## Pt₂PdMg₆ [P-3m1, no. 164]
DFT-r2SCAN results
hull distance: 59 meV/atom
crystal binding energy relative to isolated atoms: 3.48 eV/atom
density of states at the Fermi energy: 0.34 per eV per atom
band-structure Sommerfeld coefficient γ_band: 7.20 mJ/(mol K²)
density: 6.92 g/cm³
ΔH_f (incl. SOC): -0.605 eV/atom

## Ca2Ru7B8 [P42/m]
DFT-r2SCAN results
hull distance: 0.0 meV/atom
crystal binding energy relative to isolated atoms: 6.21 eV/atom
density of states at the Fermi energy: 0.29 per eV per atom
band-structure Sommerfeld coefficient γ_band: 11.4 mJ/(mol K²)
density: 7.06 g/cm³

## Tb2Rh3Ge5 [Ibam]
DFT-r2SCAN results
hull distance: 0.0 meV/atom
density of states at the Fermi energy: 0.46 per eV per atom
band-structure Sommerfeld coefficient γ_band: 10.8 mJ/(mol K²)
density: 9.27 g/cm³
total magnetization excluding 4f moments: 0.10 μB per formula unit

## Al₆CrHf [P4/mmm, no. 123]
DFT-r2SCAN results
hull distance: 41 meV/atom
crystal binding energy relative to isolated atoms: 4.20 eV/atom
density of states at the Fermi energy: 0.26 per eV per atom
band-structure Sommerfeld coefficient γ_band: 4.88 mJ/(mol K²)
density: 5.13 g/cm³
ΔH_f (incl. SOC): -0.279 eV/atom

## Al₂NiZr [R-3m, no. 166]
DFT-r2SCAN results
hull distance: 41 meV/atom
crystal binding energy relative to isolated atoms: 5.02 eV/atom
density of states at the Fermi energy: 0.46 per eV per atom
band-structure Sommerfeld coefficient γ_band: 4.40 mJ/(mol K²)
density: 5.45 g/cm³

## PtIr₂Ca₂ [Immm, no. 71]
DFT-r2SCAN results
hull distance: 81 meV/atom
crystal binding energy relative to isolated atoms: 5.45 eV/atom
density of states at the Fermi energy: 0.39 per eV per atom
band-structure Sommerfeld coefficient γ_band: 4.55 mJ/(mol K²)
density: 10.58 g/cm³
ΔH_f (incl. SOC): -0.618 eV/atom

## ordered MnI₁.₅Br₁.₅ [Pm, no. 6]
r2SCAN+U+rVV10 results
hull distance: 189 meV/atom
density of states at the Fermi energy: 0.37 per eV per atom
band-structure Sommerfeld coefficient γ_band: 3.48 mJ/(mol K²)
density: 4.77 g/cm³
ΔH_f (incl. SOC): -0.679 eV/atom

## Pt₂PdCa₂ [Immm, no. 71]
DFT-r2SCAN results
hull distance: 3 meV/atom
crystal binding energy relative to isolated atoms: 4.84 eV/atom
density of states at the Fermi energy: 0.36 per eV per atom
band-structure Sommerfeld coefficient γ_band: 4.25 mJ/(mol K²)
density: 9.18 g/cm³
ΔH_f (incl. SOC): -0.884 eV/atom

## Cu₄RuY₅ [P4/mmm, no. 123]
DFT-r2SCAN results
hull distance: 14 meV/atom
crystal binding energy relative to isolated atoms: 4.50 eV/atom
density of states at the Fermi energy: 0.60 per eV per atom
band-structure Sommerfeld coefficient γ_band: 14.2 mJ/(mol K²)
density: 6.46 g/cm³

## SnRhNiMg [F-43m, no. 216]
DFT-r2SCAN results
hull distance: 52 meV/atom
crystal binding energy relative to isolated atoms: 4.17 eV/atom
density of states at the Fermi energy: 0.66 per eV per atom
band-structure Sommerfeld coefficient γ_band: 6.24 mJ/(mol K²)
density: 8.41 g/cm³
ΔH_f (incl. SOC): -0.403 eV/atom

## Sn₂AlAu₃ [Pm, no. 6]
DFT-r2SCAN results
hull distance: 87 meV/atom
crystal binding energy relative to isolated atoms: 3.53 eV/atom
density of states at the Fermi energy: 0.40 per eV per atom
band-structure Sommerfeld coefficient γ_band: 5.70 mJ/(mol K²)
density: 11.63 g/cm³
ΔH_f (incl. SOC): -0.146 eV/atom

## MnRu₂Si [P4/mmm, no. 123]
DFT-r2SCAN results
hull distance: 43 meV/atom
crystal binding energy relative to isolated atoms: 5.65 eV/atom
density of states at the Fermi energy: 0.30 per eV per atom
band-structure Sommerfeld coefficient γ_band: 2.84 mJ/(mol K²)
density: 9.31 g/cm³

## Au₄CaSi₂ [Cmmm, no. 65]
DFT-r2SCAN results
hull distance: 0.0 meV/atom
crystal binding energy relative to isolated atoms: 4.00 eV/atom
density of states at the Fermi energy: 0.37 per eV per atom
band-structure Sommerfeld coefficient γ_band: 6.16 mJ/(mol K²)
density: 11.29 g/cm³
ΔH_f (incl. SOC): -0.426 eV/atom

## InHfH [P-6m2, no. 187]
DFT-r2SCAN results
hull distance: 0.0 meV/atom
crystal binding energy relative to isolated atoms: 4.13 eV/atom
density of states at the Fermi energy: 0.26 per eV per atom
band-structure Sommerfeld coefficient γ_band: 1.86 mJ/(mol K²)
density: 10.34 g/cm³
ΔH_f (incl. SOC): -0.430 eV/atom

## Al₇Nb₆ [R-3m, no. 166]
DFT-r2SCAN results
hull distance: 25 meV/atom
crystal binding energy relative to isolated atoms: 5.29 eV/atom
density of states at the Fermi energy: 0.66 per eV per atom
band-structure Sommerfeld coefficient γ_band: 20.2 mJ/(mol K²)
density: 5.86 g/cm³

## Ba12Pt2Ag5 [C2/m]
DFT-r2SCAN results
hull distance: 51 meV/atom
crystal binding energy relative to isolated atoms: 2.97 eV/atom
density of states at the Fermi energy: 0.68 per eV per atom
band-structure Sommerfeld coefficient γ_band: 30.4 mJ/(mol K²)
density: 4.96 g/cm³
ΔH_f (incl. SOC): -0.319 eV/atom

## GaIr₂BaGe [P4/nmm, no. 129]
DFT-r2SCAN results
hull distance: 88 meV/atom
crystal binding energy relative to isolated atoms: 5.19 eV/atom
density of states at the Fermi energy: 0.35 per eV per atom
band-structure Sommerfeld coefficient γ_band: 4.15 mJ/(mol K²)
density: 11.1 g/cm³
ΔH_f (incl. SOC): -0.564 eV/atom

## V₄GeC₂P [P-6m2, no. 187]
DFT-r2SCAN results
hull distance: 7 meV/atom
crystal binding energy relative to isolated atoms: 5.81 eV/atom
density of states at the Fermi energy: 0.67 per eV per atom
band-structure Sommerfeld coefficient γ_band: 12.56 mJ/(mol K²)
density: 6.04 g/cm³

## InAuPd₂ [P4/mmm, no. 123]
DFT-r2SCAN results
hull distance: 0.0 meV/atom
crystal binding energy relative to isolated atoms: 3.98 eV/atom
density of states at the Fermi energy: 0.18 per eV per atom
band-structure Sommerfeld coefficient γ_band: 1.72 mJ/(mol K²)
density: 13.11 g/cm³
ΔH_f (incl. SOC): -0.481 eV/atom

## Pt₄MgLa₂Sb₃ [P-4m2, no. 115]
DFT-r2SCAN results
hull distance: 49 meV/atom
crystal binding energy relative to isolated atoms: 5.03 eV/atom
density of states at the Fermi energy: 0.46 per eV per atom
band-structure Sommerfeld coefficient γ_band: 10.8 mJ/(mol K²)
density: 10.76 g/cm³
ΔH_f (incl. SOC): -1.006 eV/atom

## Sn₄PdIr₃ [P2/m, no. 10]
DFT-r2SCAN results
hull distance: 0.0 meV/atom
crystal binding energy relative to isolated atoms: 5.14 eV/atom
density of states at the Fermi energy: 0.40 per eV per atom
band-structure Sommerfeld coefficient γ_band: 7.44 mJ/(mol K²)
density: 12.26 g/cm³
ΔH_f (incl. SOC): -0.307 eV/atom

## Mn₃NiNa₄S₈ [R-3m, no. 166]
DFT-r2SCAN results
hull distance: 25 meV/atom
crystal binding energy relative to isolated atoms: 3.67 eV/atom
density of states at the Fermi energy: 0.26 per eV per atom
band-structure Sommerfeld coefficient γ_band: 9.9 mJ/(mol K²)
density: 3.31 g/cm³

## Pd₇La₃Sb₄ [C2/m, no. 12]
DFT-r2SCAN results
hull distance: 13 meV/atom
crystal binding energy relative to isolated atoms: 4.58 eV/atom
density of states at the Fermi energy: 0.48 per eV per atom
band-structure Sommerfeld coefficient γ_band: 15.7 mJ/(mol K²)
density: 9.11 g/cm³
ΔH_f (incl. SOC): -0.953 eV/atom

## Mo₈V₂Ta [C2/m, no. 12]
DFT-r2SCAN results
hull distance: 27 meV/atom
crystal binding energy relative to isolated atoms: 5.77 eV/atom
density of states at the Fermi energy: 0.50 per eV per atom
band-structure Sommerfeld coefficient γ_band: 13.1 mJ/(mol K²)
density: 10.31 g/cm³
ΔH_f (incl. SOC): -0.101 eV/atom

## MnHf₂B₂ [P4/mbm, no. 127]
DFT-r2SCAN results
hull distance: 63 meV/atom
crystal binding energy relative to isolated atoms: 6.30 eV/atom
density of states at the Fermi energy: 0.28 per eV per atom
band-structure Sommerfeld coefficient γ_band: 3.30 mJ/(mol K²)
density: 11.71 g/cm³
ΔH_f (incl. SOC): -0.641 eV/atom

## CrVB₃ [Cmcm, no. 63]
DFT-r2SCAN results
hull distance: 0.0 meV/atom
crystal binding energy relative to isolated atoms: 5.99 eV/atom
density of states at the Fermi energy: 0.40 per eV per atom
band-structure Sommerfeld coefficient γ_band: 4.65 mJ/(mol K²)
density: 5.60 g/cm³

## AuAg₈Ca₃ [R3m, no. 160]
DFT-r2SCAN results
hull distance: 70 meV/atom
crystal binding energy relative to isolated atoms: 2.96 eV/atom
density of states at the Fermi energy: 0.39 per eV per atom
band-structure Sommerfeld coefficient γ_band: 11.2 mJ/(mol K²)
density: 7.83 g/cm³
ΔH_f (incl. SOC): -0.238 eV/atom

## SrScP₂O₈ [C2/m, no. 12]
DFT-r2SCAN results
hull distance: 118 meV/atom
crystal binding energy relative to isolated atoms: 5.79 eV/atom
density of states at the Fermi energy: 0.29 per eV per atom
band-structure Sommerfeld coefficient γ_band: 8.2 mJ/(mol K²)
density: 3.22 g/cm³

## Ga₂Pt₂Ti₃ [C2/m, no. 12]
DFT-r2SCAN results
hull distance: 90 meV/atom
crystal binding energy relative to isolated atoms: 5.19 eV/atom
density of states at the Fermi energy: 0.39 per eV per atom
band-structure Sommerfeld coefficient γ_band: 6.51 mJ/(mol K²)
density: 10.17 g/cm³
ΔH_f (incl. SOC): -0.742 eV/atom

## Zr3Ni6As5 [Pmmn]
DFT-r2SCAN results
hull distance: 23 meV/atom
crystal binding energy relative to isolated atoms: 4.99 eV/atom
density of states at the Fermi energy: 0.49 per eV per atom
band-structure Sommerfeld coefficient γ_band: 16.1 mJ/(mol K²)
density: 8.17 g/cm³

## Ga₅Au₇Y [Imm2, no. 44]
DFT-r2SCAN results
hull distance: 97 meV/atom
crystal binding energy relative to isolated atoms: 3.54 eV/atom
density of states at the Fermi energy: 0.21 per eV per atom
band-structure Sommerfeld coefficient γ_band: 6.5 mJ/(mol K²)
density: 12.97 g/cm³
ΔH_f (incl. SOC): -0.297 eV/atom

## Mg₃KCs₄Br₁₂ [Im-3m, no. 229]
r2SCAN+rVV10 results
hull distance: 69 meV/atom
crystal binding energy relative to isolated atoms: 3.14 eV/atom
density of states at the Fermi energy: 0.67 per eV per atom
band-structure Sommerfeld coefficient γ_band: 31.6 mJ/(mol K²)
density: 3.98 g/cm³